First-principles data

HSE06 hybrid DFT run on ZnNiTcO4 (space group P1) finished: calculated band gap = 2.8 eV
HSE06 hybrid DFT run on Ti4B2SnPb (space group P2/m), on the lattice of Ti4C2SnPb finished: calculated band gap = 0.0 eV
HSE06 hybrid DFT run on Sn3Li14Rb2O14 (space group #71) finished: calculated band gap = 5.1 eV
HSE06 hybrid DFT run on Bi2Mg2Ca (space group #164) finished: calculated band gap = 1.1 eV